β-MoB2 (space group R-3m) by PBEsol -> DOS within ~0.2 eV of E<sub>F</sub> 0.309 states/eV per atom, direction-averaged ω<sub>p</sub> 6.267 eV, ħω_p,ab 5.563 eV, Drude plasma frequency for light polarized along c 7.479 eV, (ρλ)_avg over directions 8.597 10⁻¹⁶ Ω m², resistivity–mean free path product in the basal plane 10.11 10⁻¹⁶ Ω m²
cinnabar HgTe (space group P3<sub>1</sub>21), (10-10) surface, 6.8 Å film by HSE06@PBE -> CBM depth below vacuum 4.0 eV; vs measured: HgTe (F-43m): surface electron affinity 5.5 eV
rhombohedral ordered YSc<sub>0.5</sub>In<sub>0.5</sub>N<sub>2</sub> (space group R-3m) by PET-OMAD-S (machine-learned potential) (remark: without LO-TO splitting) -> ω<sub>max</sub>(Γ) 591 cm-1
cubic ordered Ta<sub>0.5</sub>Nb<sub>0.5</sub> (space group Pm-3m) by r²SCAN -> elastic stiffness coefficient c<sub>44</sub> 45.05 GPa, direction-averaged ω<sub>p</sub> 9.017 eV, (ρλ)_avg over directions 4.137 10⁻¹⁶ Ω m², Hill-averaged Poisson ratio 0.380, polycrystalline longitudinal sound velocity 4.497 km/s, S-wave velocity of the polycrystalline material 1.980 km/s
HfN (space group P63/mmc) by r²SCAN -> ΔH<sub>f</sub> -1.9 eV atom⁻¹; vs measured: HfN (Fm-3m): formation enthalpy -369.3 kJ/mol (298 K)
GaAl2N3 (space group I4/mmm), -2.25% biaxial strain in the (100) plane by r²SCAN (remark: doubtful) -> CBM effective mass 0.51 m0
rhombohedral NaAcTc<sub>2</sub>O<sub>6</sub> (space group R32) by r2SCAN+rVV10 -> V/N 12 A^3/atom
trigonal AlNbCP (space group P3m1) by vdW-DF-C09 (remark: doubtful: it includes the strain energy of another functional's geometry) -> ΔH<sub>f</sub> -0.1 eV atom⁻¹
wurtzite BP, -3.6% biaxial strain in the (11-20) plane by PBEsol -> S-wave velocity of the polycrystalline material 7.340 km/s, Debye temperature from elastic constants 1088 K; vs measured: unstrained BP (F-43m): Debye temperature 985 K
monoclinic K<sub>2</sub>Sn<sub>3</sub>S<sub>6</sub> (space group C2/m) by r2SCAN+rVV10 -> decomposition energy ΔE<sub>d</sub> (compound minus competing phases) 45 meV/atom
orthorhombic LiAgBr<sub>2</sub> (space group Pmc2<sub>1</sub>) by r2SCAN+rVV10 -> density 4.25 g/cm^3, decomposition energy ΔE<sub>d</sub> (compound minus competing phases) 45 meV/atom, E<sub>coh</sub> 2.98 eV atom⁻¹
CaFeSi (space group P4/nmm), transition: Néel by r2SCAN linear response, mean field -> Néel temperature in the mean-field approximation (linear response) 512 K